Cd2Mg2S3Se (space group Amm2); r²SCAN; conventional cell volume (16 atoms): 397.2 Å³
Au2AgSn (space group P-6m2); PET-OMat-S (machine-learned potential); conventional cell volume (Z = 1): 89.88 Å³
HgMnSSe (space group Cm); HSE06 (remark: not the ground state); conventional cell volume: 414.7 Å³; number of formula units Z: 4
rock salt tin telluride; PBEsol; conventional cell volume: 247.1 Å³; number of formula units Z: 4; volume per atom: 30.89 Å³
MgTiO3 (magnesium titanate) (space group C2/m); PBEsol; conventional cell volume (20 atoms): 229.1 Å³
LaPd2GeSi (space group I4mm); r²SCAN; conventional cell volume: 188.7 Å³; number of formula units Z: 2
Ga2AlN3 (space group Imm2); PBEsol; conventional cell volume (Z = 2): 132.7 Å³
3R beta-indium(III) selenide; PBE+D3(BJ); conventional cell volume (hexagonal axes, Z = 3): 374.3 Å³
W4S2Te3Se3 (space group Pm); LDA; conventional cell volume: 248.1 Å³; number of formula units Z: 1
Cs2SnGeF2Br4 (space group Pm); r2SCANh+SOC; conventional cell volume: 309.8 Å³; number of atoms in the cell: 10; volume per atom: 30.98 Å³
Co3MnF12 (space group C2/c); HSE06; conventional cell volume: 824.3 Å³; number of formula units Z: 4
GaB3N2As2 (space group R3m); GFN1-xTB (tight binding); conventional cell volume (hexagonal axes): 270.7 Å³; number of atoms in the cell: 24